Ga0.75Al1.25O3 (space group C2/m), random alloy by DFT-r2SCAN -> mean nearest-neighbor Ga–O bond distance 1.93 angstrom, mean nearest-neighbor Al–O bond distance 1.87 angstrom
Mg-Ag-In compound MgAg4In (space group C2/m) by DFT-r2SCAN -> elastic stiffness constant C44 43.8 GPa, elastic stiffness constant C55 4.6 GPa, elastic stiffness constant C66 44.3 GPa, elastic stiffness constant C15 11.4 GPa, elastic stiffness constant C25 -8.7 GPa, elastic stiffness constant C35 -4.2 GPa
barium palladium phosphide (Ba2Pd3P3) (space group Immm) by DFT-r2SCAN -> n(Ba 5p) per atom summed over filled states 6.0, centroid of the occupied Ba 5p PDOS (EF = 0) -13.14 eV, n(Pd 4d) per atom summed over filled states 9.4, centroid of the occupied Pd 4d PDOS (EF = 0) -3.00 eV, n(P 3p) per atom summed over filled states 4.0, centroid of the occupied P 3p PDOS (EF = 0) -3.43 eV
CaZn2Al2Ge2 (space group P-3m1) by DFT-PBEsol -> resistivity ρ at 300 K 23.4 μΩ·cm